DFT results

Crystal	Space group	Method	Result
WCo4Al3	I4/mmm	PBEsol+DMFT	Sommerfeld coefficient γ 47.688 mJ/(mol K²)
LaCoIrGe2	I-4m2	PBEsol+DMFT	Sommerfeld coefficient γ 7.525 mJ/(mol K²)
LiRuO3	C2/m	PBEsol+DMFT	Sommerfeld coefficient γ 3.670 mJ/(mol K²)
Ba2AgZn2	C2/m	r²SCAN	energy above hull (E_hull) 35 meV per atom; cohesive energy 2.19 eV/atom; total DOS at the Fermi energy 0.80 per eV per atom; unrenormalized Sommerfeld coefficient γ0 9.40 mJ/(mol K²); volumetric mass density 5.39 g cm⁻³